Simulation summary

La₄SI₅ (C2/m) / r²SCAN+rVV10 / unit-cell volume 720.6 Å³ / number of formula units Z 2
Ga₇AlS₈ (P3m1) / HSE06+D3 / unit-cell volume 352.3 Å³ / number of atoms in the cell 16
ruthenium monoboride (RuB) (I4₁md) / revTPSS / unit-cell volume 80.21 Å³ / number of formula units Z 4
K₂WF₄Cl₂ (P4/mmm) / PBEsol / unit-cell volume 177.4 Å³ / number of formula units Z 1 / volume per atom 19.71 Å³
InGaAl₂P₄ (R3m) / PBE+D3(BJ) / unit-cell volume (hexagonal axes, 24 atoms) 517.8 Å³
Mg₃ZnO₄ (I4/mmm) / r2SCAN / unit-cell volume 150.4 Å³ / number of formula units Z 2
InLiO (P4/mmm) / PBEsol / unit-cell volume 39.69 Å³ / number of formula units Z 1
HfNb₇C₂N₆ (Pmm2) / PET-MAD-S 1.6 (machine-learned potential) / unit-cell volume (Z = 1) 176.2 Å³ / volume per atom 11.01 Å³
Ba₂Ag₂CuZnF₁₄ (C2/c) / r²SCAN+U / unit-cell volume (80 atoms) 1097 Å³ / volume per atom 13.71 Å³
stolzite (lead(II) tungstate) / WC / unit-cell volume 360.4 Å³ / number of formula units Z 4 / volume per atom 15.02 Å³
NaLi₃Br₄ (Pm-3m) / PET-OMAD-S (machine-learned potential) / unit-cell volume 172.9 Å³ / number of formula units Z 1
MoPt₃ (Pm-3m) / EAM (force field) / unit-cell volume (4 atoms) 61.38 Å³